Computed values

Compound  Space group  Method  Remark  Result
monoclinic Na2Lu2B2TeO10  P2_1/c  DFT-r2SCAN  -  volume of the conventional unit cell (34 atoms) 396.4 Å³
Ca2NH  P-3m1  MACE-MPA-0 (machine-learned potential)  -  volume of the conventional unit cell 67.42 Å³; number of atoms in the cell 4
cubic Cd4Te3S  Pm-3m  optB88-vdW  -  volume of the conventional unit cell 219.0 Å³; number of formula units Z 1
hexagonal Ba2AgCuSb2  P-6m2  DFT-PBEsol  -  volume of the conventional unit cell 175.8 Å³; number of formula units Z 1
tetragonal Sr2MgAl7  P-4m2  MACE-MPA-0 (machine-learned potential)  -  volume of the conventional unit cell (Z = 1) 227.6 Å³
Cs2PtF6  Fm-3m  DFT-r2SCAN  -  volume of the conventional unit cell 737.0 Å³; number of atoms in the cell 36
rhombohedral SrCaO2  R-3m  AM05  -  volume of the conventional unit cell (hexagonal axes, 12 atoms) 184.5 Å³
Rb2Te2  P-62m  r2SCAN+rVV10  -  volume of the conventional unit cell 559.6 Å³; number of atoms in the cell 12
rhombohedral Ga2PSb  R3m  DFT-PBEsol  -  volume of the conventional unit cell (hexagonal axes) 290.3 Å³; number of atoms in the cell 12; volume per atom 24.19 Å³
orthorhombic TbNiAl2  Cmcm  DFT-r2SCAN  -  volume of the conventional unit cell 284.5 Å³; number of atoms in the cell 16; volume per atom 17.78 Å³
hexagonal YGaSn  P6/mmm  SevenNet-0 (machine-learned potential)  doubtful: it relaxed to a cell whose proportions differ from the given one's by over 8%  volume of the conventional unit cell (Z = 2) 141.7 Å³
cubic ScRh2In  Fm-3m  DFT-r2SCAN  -  volume of the conventional unit cell 261.1 Å³; number of formula units Z 4
cubic MoAu2  Fd-3m  WC  -  volume of the conventional unit cell 420.2 Å³; number of atoms in the cell 24
tetragonal NbRuPtAl  I-4m2  DFT-r2SCAN  -  volume of the conventional unit cell (Z = 2) 121.0 Å³
rhombohedral In2TeSe  R3m  PBE+D3(BJ)  -  volume of the conventional unit cell (hexagonal axes) 385.4 Å³; number of atoms in the cell 12
rhombohedral CoNi3Si6P2  R-3m  DFT-r2SCAN  -  volume of the conventional unit cell (hexagonal axes) 468.0 Å³; number of formula units Z 3
monoclinic PbSn5Se6  C2/m  DFT-HSE06  -  volume of the conventional unit cell (24 atoms) 656.8 Å³; volume per atom 27.37 Å³
MgSc2SiO6  R3  DFT (LDA)  -  volume of the conventional unit cell (hexagonal axes) 290.3 Å³; number of atoms in the cell 30
BeHg4Te5  Cm  DFT-HSE06  -  volume of the conventional unit cell (20 atoms) 645.9 Å³
triclinic FeSi4P4  P1  DFT-r2SCAN  -  volume of the conventional unit cell (Z = 1) 143.2 Å³
trigonal YMgAuO3  P3  DFT-r2SCAN  -  volume of the conventional unit cell (72 atoms) 1030 Å³
monoclinic Cd2Zn2Se3Te  C2  Stillinger-Weber (force field)  -  volume of the conventional unit cell (16 atoms) 425.5 Å³; volume per atom 26.60 Å³
monoclinic Bi4In6Ga6O21  Cm  DFT-r2SCAN  -  volume of the conventional unit cell 1015 Å³; number of atoms in the cell 74
orthorhombic K2CuVS4  Fddd  r2SCAN+rVV10  -  volume of the conventional unit cell 1532 Å³; number of formula units Z 8